Computed values

When NaNbS$_2$ (P6$_3$/mmc, hexagonal) is calculated with r2SCAN meta-GGA, the volume of the unit cell is 142.2 Å³ and the number of atoms in the cell is 8.
We ran r²SCAN+SOC on BeMgGe$_2$As$_4$ (I-42m, tetragonal) and found that its cell volume V is 353.1 Å³ and its number of atoms in the cell is 16.
When Zr$_3$VIn$_2$C$_2$ (P3m1, trigonal) is calculated with SevenNet-l3i5 (machine-learned potential), the conventional cell volume (Z = 1) is 138.2 Å³.
We ran GFN1-xTB (tight binding) on Ga$_4$P$_2$AsSb (I-4, tetragonal) and found that its unit cell volume is 388.1 Å³ and its number of formula units Z is 2.
When Sr$_2$Ga$_2$Ta$_2$O$_9$ (P-3m1, trigonal) is calculated with r2SCAN meta-GGA, the conventional cell volume is 187.5 Å³ and the number of atoms in the cell is 15.
We ran GGA-PBE on AuAgZn$_6$ (R-3m, rhombohedral) and found that its unit-cell volume (hexagonal axes, Z = 3) is 374.3 Å³.
We ran r²SCAN+rVV10 on Pb$_2$CdO$_2$ICl (Cm, monoclinic) and found that its cell volume V (14 atoms) is 330.7 Å³ and its volume per atom is 23.62 Å³.
We ran r2SCAN meta-GGA on SrNb$_2$O$_6$ (C222$_1$, orthorhombic) and found that its volume of the conventional unit cell (Z = 8) is 945.4 Å³.
We ran r2SCAN meta-GGA on K$_2$PtSe$_2$ (Immm, orthorhombic) and found that its cell volume (Z = 2) is 270.7 Å³ and its volume per atom is 27.07 Å³.
We ran PET-OMat-S (machine-learned potential) on Cs$_2$Li$_2$Br$_3$Cl (P4mm, tetragonal) and found that its unit cell volume is 268.7 Å³ and its number of formula units Z is 1.
We ran r2SCAN meta-GGA on Ga$_2$SiF$_6$ (Fm-3m, cubic) and found that its unit-cell volume is 527.8 Å³, its number of formula units Z is 4 and its volume per atom is 14.66 Å³.
When HfPdCuGe2 (I-4m2) is calculated with PET-OMat-S (machine-learned potential), the unit-cell volume (10 atoms) is 162.6 Å³.
When RbBa$_3$ (P6$_3$/mmc, hexagonal) is calculated with DFT-LDA, the unit cell volume (Z = 2) is 467.5 Å³ and the volume per atom is 58.43 Å³.
We ran r²SCAN+D3(BJ)-ATM+SOC on TaW$_4$Mo (P-3m1, trigonal) and found that its unit-cell volume (6 atoms) is 96.24 Å³.
When CsPdO$_6$I (P312, trigonal) is calculated with r²SCAN+D3(BJ)-ATM, the unit cell volume is 156.7 Å³ and the number of atoms in the cell is 9.
We ran GGA-PBE on MnTe$_2$ (Pa-3, cubic) and found that its conventional cell volume is 294.4 Å³, its number of atoms in the cell is 12 and its volume per atom is 24.54 Å³.
When Eu5Mn2Si6 (R-3m) is calculated with PBE+U, the unit cell volume (hexagonal axes, 39 atoms) is 984.8 Å³.
When CoNiCuAl2 (P3m1) is calculated with vdW-DF-cx, the unit cell volume (5 atoms) is 65.03 Å³.
We ran HSE06 hybrid DFT on ZrPdCuSn (F-43m) and found that its cell volume V (Z = 4) is 275.8 Å³.
We ran r2SCAN meta-GGA on Ag$_6$SeO$_6$ (R-3, rhombohedral) and found that its unit-cell volume (hexagonal axes) is 534.4 Å³ and its number of formula units Z is 3.
We ran PET-OMat-S (machine-learned potential) on KIn$_2$TiCl$_6$ (R3, rhombohedral) and found that its unit cell volume (hexagonal axes, Z = 3) is 941.8 Å³ and its volume per atom is 31.39 Å³.
We ran r2SCAN meta-GGA on LaAg$_4$Al (F-43m, cubic) and found that its conventional cell volume (Z = 4) is 492.7 Å³.
We ran MACE-MPA-0 (machine-learned potential) on LaPbAlZrO$_6$ (F-43m, cubic) and found that its unit cell volume (Z = 4) is 513.0 Å³ and its volume per atom is 12.82 Å³.
When scheelite HfGeO$_4$ is calculated with r2SCAN meta-GGA, the volume of the unit cell (24 atoms) is 247.9 Å³.